{"formula": "trigonal HfP2O6Cl2", "sg": "#164", "xc": "r²SCAN+rVV10", "nearest neighbours (P–O) [Å]": 1.52, "nearest neighbours (P–Cl) [Å]": 2.00, "nearest neighbours (Hf–O) [Å]": 2.06}
{"formula": "tetragonal NiCuIO6", "sg": "#102", "xc": "r²SCAN", "nearest neighbours (I–O) [Å]": 1.90, "nearest neighbours (Cu–O) [Å]": 1.98, "nearest neighbours (Ni–O) [Å]": 1.98}
{"formula": "Fr2KPuBr6", "sg": "Fm-3m", "xc": "r²SCAN+U", "nearest neighbours (Pu–Br) [Å]": 2.86, "nearest neighbours (K–Br) [Å]": 3.12, "nearest neighbours (Fr–Br) [Å]": 4.23}
{"formula": "triclinic AuPdAg2Cl6", "sg": "#1", "xc": "r²SCAN+rVV10", "nearest neighbours (Pd–Cl) [Å]": 2.31, "nearest neighbours (Au–Cl) [Å]": 2.37, "nearest neighbours (Ag–Cl) [Å]": 2.54}
{"formula": "hexagonal NbNaS2", "sg": "#194", "xc": "r²SCAN", "nearest neighbours (Nb–S) [Å]": 2.51, "nearest neighbours (Na–S) [Å]": 2.80}
{"formula": "monoclinic Rb2Be(SO4)2·2H2O", "sg": "#14", "xc": "r²SCAN", "nearest neighbours (H–O) [Å]": 0.98, "nearest neighbours (S–O) [Å]": 1.46, "nearest neighbours (Be–O) [Å]": 1.59, "nearest neighbours (Rb–O) [Å]": 2.76}
{"formula": "tetragonal ZrYGe", "sg": "#129", "xc": "r²SCAN", "nearest neighbours (Zr–Ge) [Å]": 2.96, "nearest neighbours (Y–Ge) [Å]": 3.04}
{"formula": "C12H14MoO3Si", "sg": "P-1", "xc": "r²SCAN+rVV10", "nearest neighbours (H–C) [Å]": 1.08, "nearest neighbours (C–O) [Å]": 1.16, "nearest neighbours (C–C) [Å]": 1.40, "nearest neighbours (Si–C) [Å]": 1.86, "nearest neighbours (Mo–C) [Å]": 1.95}
{"formula": "tetragonal In5Ru4La9", "sg": "#139", "xc": "r²SCAN", "nearest neighbours (La–Ru) [Å]": 2.63, "nearest neighbours (Ru–In) [Å]": 2.77, "nearest neighbours (La–In) [Å]": 3.38}
{"formula": "tetragonal ZrMgY2N", "sg": "#123", "xc": "r²SCAN", "nearest neighbours (Zr–N) [Å]": 2.27, "nearest neighbours (Y–N) [Å]": 2.43, "nearest neighbours (Y–Mg) [Å]": 3.33}
{"formula": "monoclinic Co9Cu3O16", "sg": "#8", "xc": "r²SCAN+U", "nearest neighbours (Co–O) [Å]": 1.89, "nearest neighbours (Cu–O) [Å]": 1.89}
{"formula": "orthorhombic GaCuAu2", "sg": "#38", "xc": "r²SCAN", "nearest neighbours (Cu–Ga) [Å]": 2.51, "nearest neighbours (Au–Ga) [Å]": 2.71}
{"formula": "tetragonal CuRhZrSi2", "sg": "#119", "xc": "r²SCAN", "nearest neighbours (Si–Si) [Å]": 2.31, "nearest neighbours (Cu–Si) [Å]": 2.37, "nearest neighbours (Rh–Si) [Å]": 2.37, "nearest neighbours (Zr–Si) [Å]": 2.91}
{"formula": "Mg4Sc3Si8O24", "sg": "P2", "xc": "r²SCAN", "nearest neighbours (Si–O) [Å]": 1.58, "nearest neighbours (Sc–O) [Å]": 1.98, "nearest neighbours (Mg–O) [Å]": 2.00}
{"formula": "triclinic SnAuPSe3", "sg": "#2", "xc": "r²SCAN+rVV10", "nearest neighbours (P–Se) [Å]": 2.27, "nearest neighbours (Au–Se) [Å]": 2.48, "nearest neighbours (Sn–Se) [Å]": 2.73}
{"formula": "TiMn6Al5", "sg": "Immm", "xc": "r²SCAN", "nearest neighbours (Mn–Al) [Å]": 2.61, "nearest neighbours (Ti–Mn) [Å]": 2.66}
{"formula": "orthorhombic Al5ZnBa2", "sg": "#63", "xc": "r²SCAN", "nearest neighbours (Zn–Al) [Å]": 2.69, "nearest neighbours (Al–Al) [Å]": 2.72, "nearest neighbours (Ba–Al) [Å]": 3.37}
{"formula": "Sc2HfAs2", "sg": "P4/mbm", "xc": "r²SCAN", "nearest neighbours (Sc–As) [Å]": 2.72, "nearest neighbours (Hf–As) [Å]": 2.74}
{"formula": "tetragonal Ag5OF4", "sg": "#87", "xc": "r²SCAN", "nearest neighbours (Ag–O) [Å]": 2.24, "nearest neighbours (Ag–F) [Å]": 2.28}
{"formula": "TaNbC", "sg": "P3m1", "xc": "r²SCAN", "nearest neighbours (Ta–C) [Å]": 2.18, "nearest neighbours (Nb–C) [Å]": 2.20}
{"formula": "tetragonal Cu2Yb3O4Br2", "sg": "#139", "xc": "r²SCAN+rVV10", "nearest neighbours (Cu–O) [Å]": 1.95, "nearest neighbours (Yb–O) [Å]": 2.44, "nearest neighbours (Cu–Br) [Å]": 3.05}
{"formula": "rhombohedral Hf4LaSe8", "sg": "#166", "xc": "r²SCAN+rVV10", "nearest neighbours (Hf–Se) [Å]": 2.64, "nearest neighbours (La–Se) [Å]": 2.92}
{"formula": "monoclinic Ag3IrBa6", "sg": "#14", "xc": "r²SCAN", "nearest neighbours (Ba–Ir) [Å]": 3.02, "nearest neighbours (Ba–Ag) [Å]": 3.33}
{"formula": "tetragonal Y2CaGeC", "sg": "#123", "xc": "r²SCAN", "nearest neighbours (Ca–C) [Å]": 2.42, "nearest neighbours (Y–C) [Å]": 2.42, "nearest neighbours (Y–Ge) [Å]": 3.42}